First-principles data

Within r2SCAN+D3(BJ), a vanadium-on-Sn substitution in strontium calcium tin oxide (SrCaSn2O6) in Pmn21 (1 in 8) is found to have a net spin moment of the cell of 1 μB and a largest spin moment on one atom of 0.849 μB.

A neutral vacant O site (Va(O)) in KO6RuTe in P312 (27-atom cell) was studied in r2SCAN+D3(BJ) (remark: not the ground state), where its net spin moment of the cell equals 7 μB and its largest spin moment on one atom equals 1.670 μB.

Within DD-RSH-CAM, a N-on-O substitution (N(O)) (site 1 of 4) in ordered Mg0.25Zn0.75O in Pmc21 (12.5% N) is found to have a net spin moment of the cell of 1 μB and a largest spin moment on one atom of 0.805 μB.

Within B3PW91, As substituting for Se (site 3 of 3) in Hf3Sn2S7Se3 in P3m1 (1 in 9) (remark: doubtful: the k-mesh, or the interpolation on it, may be too coarse) is found to have a net spin moment of the cell of 0.000 μB and a largest spin moment on one atom of 0.000 μB.